## Ti3TaIn2 (space group P4/mmm)
r2SCAN results
volume: 18.6 Å3/atom

## tetragonal ferrous sulfide, temperature: 300 K
r2SCAN+rVV10 results
median speed of heat-carrying phonons along the lowest-κ direction: 1.4 km/s
median relaxation time of heat-carrying phonons along the lowest-κ direction: 41 ps